Crystal & Space group & Case & Theory & Valence band maximum below the vacuum level [eV] \\
\hline
trigonal K$_2$Cu$_3$SnO$_6$ & P-3m1, No. 164 & (0001) face & r2SCAN+U+rVV10 & 1.42 \\
monoclinic YIrO$_4$ & P2$_1$/c, No. 14 & (1 0 0) face, outermost layer O, subsurface Y, O and IrO, from the bulk band edges & r2SCAN & 4.59 \\
Lu6Ge4O17 & P2/c & (10-1) surface, ending in O over Ge and Lu, from the bulk band edges & r2SCAN & 7.03 \\
SrCa3Sn2 & Pmc21 & (011) surface, ending in SrSn over Ca, from the bulk band edges & HSE06 & 3.17 \\